Computed values

| crystal | space group | case | theory | remark | result |
|---|---|---|---|---|---|
| monoclinic NbTiCa₂O₆ | P2₁/c, #14 | - | r2SCAN, from the Fermi surface | - | direction-averaged plasma frequency 3.19 eV |
| rhombohedral Y₇H₂O₇F₅ | R3, #146 | - | an estimate of Ce³⁺'s light (r2SCAN+U ΔSCF and a learned potential's force constants) | - | predicted Stokes shift ΔS of the Ce³⁺ activator 0.33 eV; predicted full width at half maximum of each of the two Ce³⁺ emission sub-bands at 300 K 303 meV |
| film of Al (100) on TaS₃ (10-1) | - | - | r2SCAN+rVV10 | - | ideal work of separation 0.651 J/m²; smallest cross-interface atomic separation 2.24 Å; junction contact potential -0.579 eV |
| trigonal U₃Sb₂Te | P-3m1, #164 | - | r2SCAN+rVV10 | - | calculated density 9.69 g/cm3; energy relative to competing phases -10 meV/atom; cohesive energy (E_coh) 5.11 eV atom⁻¹; N(E_F) 0.26 per eV per atom |
| monoclinic NaRb₂Cs₃Br₆ | C2/m, #12 | - | r2SCAN+rVV10 | - | energy above hull (E_hull) 49 meV/atom; cohesive energy (E_coh) 3.11 eV atom⁻¹; calculated density 3.65 g/cm3 |
| BaMnSe2 | P21/c | - | r2SCAN+rVV10 | - | vibrational Helmholtz free energy at 50 K 22 meV/atom; vibrational Helmholtz free energy at 100 K 15 meV/atom; vibrational Helmholtz free energy at 200 K -11 meV/atom; vibrational Helmholtz free energy at 298 K -49 meV/atom; vibrational Helmholtz free energy at 600 K -209 meV/atom; vibrational Helmholtz free energy at 1000 K -481 meV/atom |
| trigonal Co₃MnGe₂ | P-3m1, #164 | - | DFT-r2SCAN | - | calculated density 8.90 g/cm3; energy relative to competing phases 52 meV/atom; cohesive energy (E_coh) 4.34 eV atom⁻¹; N(E_F) 0.32 per eV per atom |
| trigonal In₄Bi₂S₉ | P-3c1, #165 | S vacancy (V_S), site 12g at 0.03 0.38 0.92, in the growth that favours it most | r2SCAN with HSE06 band edges | - | formation energy in the +2 charge state with the Fermi level at the valence band maximum -1.34 eV; formation energy in the 0 charge state with the Fermi level at the valence band maximum 1.20 eV; formation energy in the -1 charge state with the Fermi level at the valence band maximum 3.17 eV; formation energy in the -2 charge state with the Fermi level at the valence band maximum 4.36 eV |
| B-Ta₂O₅ | - | F interstitial (Fᵢ) | the study of a defect in DD-RSH-CAM (with r2SCAN's lattice and size correction) | - | DD-RSH-CAM donor ionization energy 2.99 eV; defect acceptor ionization energy E_A − E_V from DD-RSH-CAM 2.72 eV; deepest defect level from the nearest band edge (DD-RSH-CAM) 2.72 eV |
| CaY2Ag6 | P6/mmm | - | DFT-r2SCAN | - | 450 nm reflectance 60 %; 550 nm reflectance 69 %; 633 nm reflectance 73 %; 650 nm reflectance 73 % |
| monoclinic Ti₂WO₆ | C2, #5 | - | DFT-r2SCAN | doubtful | enthalpy of formation -2.61 eV atom⁻¹ |
| YSiF7 | P21 | holes | HSE06 + SOC | The holes are so heavy that they may hop rather than move in bands, which the calculation assumes | Seebeck coefficient at 600 K and a carrier concentration of 1e+18 cm⁻³ 905 uV/K; Seebeck coefficient at 600 K and a carrier concentration of 1e+19 cm⁻³ 707 uV/K; Seebeck coefficient at 600 K and a carrier concentration of 1e+20 cm⁻³ 508 uV/K; Seebeck coefficient at 600 K and a carrier concentration of 1e+21 cm⁻³ 312 uV/K |